First-principles data

HfTiN<sub>2</sub> (P4/mmm); Eliashberg theory (on r²SCAN's linear response, with PBEsol's spin-orbit correction); γ (r2SCAN, with SOC correction if any) 7.74 mJ/(mol K²); anisotropic Eliashberg T<sub>c</sub> (r2SCAN, with any spin-orbit correction) 18.1 K; λ<sub>ep</sub> 1.04; superconducting critical temperature T<sub>c</sub> from the isotropic Eliashberg equations 16.1 K; relative spread of the superconducting gap over the Fermi surface (r2SCAN, with any SOC correction) 64 %; defect-free London length λ<sub>L</sub> calculated with r2SCAN, including the spin-orbit correction if any 36 nm
Mn<sub>4</sub>GaC<sub>2</sub>As (P-6m2); LDA; magnetic moment 0.63 μB/atom
ScPtCuZn (F-43m); r2SCAN; D(E<sub>F</sub>) with spin-orbit interaction 0.47 per eV per atom; E<sub>coh</sub> (SOC) 4.28 eV per atom
Nb<sub>3</sub>Se<sub>5</sub>Cl<sub>7</sub> (P2<sub>1</sub>/m); HSE06 (remark: it relaxed far from the starting structure); heat of formation -1.14 eV per atom
Ca<sub>2</sub>Co<sub>2</sub>Ge<sub>2</sub>C (C2/m); r2SCAN; elastic tensor component C<sub>11</sub> 161 GPa; elastic tensor component C<sub>12</sub> 28.5 GPa; elastic tensor component C<sub>13</sub> 43.4 GPa; elastic tensor component C<sub>22</sub> 178 GPa; elastic tensor component C<sub>23</sub> 58.0 GPa; elastic tensor component C<sub>33</sub> 134 GPa
Mg2GeO4 (Fd-3m), Sn substituting for Ge, 1 in 8; LDA (remark: doubtful: it includes the strain energy of another functional's geometry); substitution energy 0.82 eV
Cs<sub>4</sub>KAu<sub>4</sub>Br (P4/mmm); r²SCAN+rVV10 (remark: with spin-orbit coupling); energy above the lowest-energy combination of other phases 32 meV/atom
La<sub>2</sub>HPO<sub>2</sub> (Cmcm); r²SCAN+D4; ρ 5.33 g cm⁻³; energy above the lowest-energy combination of other phases 16 meV/atom
BiNi2FeO6 (R3); r²SCAN+U; magnetic moment on the iron atom 3.96 Bohr magnetons
Al<sub>10</sub>Si<sub>2</sub>O<sub>19</sub> (Pm); r²SCAN shifted to the HSE06 gap; refractive index n at 10° from [100] (λ = 589 nm) 1.60; refractive index at 589 nm nearly normal to the ab plane 1.61; index of refraction along b at a wavelength of 589 nm 1.62
BiGaO<sub>3</sub> (Pm); r2SCAN; calculated minimum vertical gap between the valence and conduction bands 3.32 eV
Zr<sub>2</sub>MnFeIr<sub>2</sub>Al<sub>2</sub> (P-4m2); PBEsol; second-order elastic constant C<sub>44</sub> 101.2 GPa; ν<sub>VRH</sub> 0.302; v<sub>L</sub> (polycrystal) 5.587 km/s; transverse acoustic velocity v<sub>T</sub> in polycrystalline form 2.978 km/s; θ<sub>D</sub> from the mean sound velocity 404.9 K
HfRhPtIn (I-4m2); r2SCAN; imaginary part of the dielectric constant due to interband transitions at 3 eV 17; imaginary part of the dielectric constant due to interband transitions at 5 eV 12
NiPdSb (P4/nmm); r2SCAN; mean atoms-in-molecules (AIM) charge on Ni -0.02 e; mean atoms-in-molecules (AIM) charge on Pd -0.31 e; mean atoms-in-molecules (AIM) charge on Sb 0.33 e
RbKSiS<sub>3</sub> (C2/m); r²SCAN+rVV10; average volume of rubidium atoms by Bader partitioning 28.5 Å^3; average volume of potassium atoms by Bader partitioning 21.5 Å^3; average volume of silicon atoms by Bader partitioning 6.0 Å^3; average volume of sulfur atoms by Bader partitioning 36.7 Å^3
La<sub>3</sub>AgO<sub>6</sub> (P2/m); r2SCAN; volume per atom 15.5 Å³/atom
Ba<sub>2</sub>AgGaN (P2<sub>1</sub>/m); HSE06; calculated band gap 0.00 eV
Sr2CdO3 (Imm2), +1.6% biaxial strain in the (001) plane; HSE06; lowest ω<sub>opt</sub>(Γ) (< 0 if imaginary) -56.41 cm-1
Fr<sub>2</sub>GaF<sub>5</sub> (P4/mmm); r2SCAN; ab-plane hole mass 6.1 m_0; effective hole mass along the crystallographic c axis 5.0 m_0
AuGa (I4/mcm); r2SCAN; imaginary part of the dielectric constant due to interband transitions at 3 eV 12; imaginary part of the dielectric constant due to interband transitions at 5 eV 4.2
C<sub>12</sub>H<sub>8</sub>Cl<sub>2</sub>CoN<sub>4</sub>S<sub>2</sub> (P-1); r²SCAN+rVV10; density-of-states mass of conduction electrons 6.2 m_0; effective conduction band density of states (300 K) 3.9e+20 cm^-3; energy offset of the next same-spin conduction band 0.52 eV; energy separation to the opposite-spin conduction band minimum 0.83 eV; effective mass of a hole (m*<sub>h</sub>) 3.7 m_0; m<sub>dh</sub>* 5.4 m_0
Sr2Cu3 (P-3m1); r²SCAN+rVV10; V<sub>zz</sub> at the Sr nucleus -4.13 ×10²¹ V/m²; EFG asymmetry parameter η at the Sr site 0.00; magnitude of the Sr quadrupole coupling constant 30.5 MHz; highest ν<sub>NQR</sub>(Sr) 5.08 MHz
Hf<sub>2</sub>TaAu (P4/mmm); r2SCAN; spectral extent of optical hyperbolicity 0.00 eV; average interband ε₂ between 800 and 2500 nm 38
Sc<sub>6</sub>ReO<sub>12</sub> (R-3), neutral vacant oxygen site (3-fold site), 38-atom cell, from the pure elements; rMS-RPBEl (remark: doubtful: it includes the strain energy of another functional's geometry); formation energy E<sub>f</sub> 3.77 eV